Calculations on zinc-blende GaSb with GGA-PBE yield a volume of the unit cell of 240.1 Å³ and a number of atoms in the cell of 8.

With GGA-PBEsol, we obtain for TiAs (Fm-3m) a unit cell volume of 134.7 Å³ and a number of atoms in the cell of 8.

With MACE-MPA-0 (machine-learned potential), we obtain for Cd3In2GeO8 (Cm) a conventional cell volume (28 atoms) of 397.3 Å³.

With r2SCANh, we obtain for GeSiSbP3 (Pnma) a unit cell volume (24 atoms) of 574.1 Å³.

Calculations on rock-salt SnTe (Fm-3m) with PET-OMat-S (machine-learned potential) yield a volume of the unit cell (Z = 4) of 262.7 Å³.

With GGA-PBEsol, we obtain for CaNbB4 (P6/mmm) a unit cell volume (Z = 1) of 61.52 Å³ and a volume per atom of 10.25 Å³.

With HSE, we obtain for HgGaAlSe3Te (P1) a volume of the unit cell (7 atoms) of 195.3 Å³.

With r²SCAN, we obtain for LaPt2Cu (Cmmm) a conventional cell volume (Z = 2) of 147.3 Å³ and a volume per atom of 18.41 Å³.

With SevenNet-0+D3(BJ) (machine-learned potential), we obtain for SrHfO3 (C2/m) a volume of the conventional unit cell (20 atoms) of 302.0 Å³.

With MACE-MPA-0 (machine-learned potential), we obtain for Sc2Zr2Au (I4/mmm) a cell volume V of 220.5 Å³ and a number of atoms in the cell of 10.

With r²SCAN, we obtain for Ag2Al2S3Te (C2) a volume of the conventional unit cell of 373.3 Å³ and a number of atoms in the cell of 16.

With HSE, we obtain for Cu2Al2S2TeSe (Pm) a volume of the unit cell of 345.7 Å³ and a number of formula units Z of 2.